{"formula": "V6CrGa", "sg": "Pm-3", "xc": "r²SCAN", "ΔHf [eV atom⁻¹]": -0.11}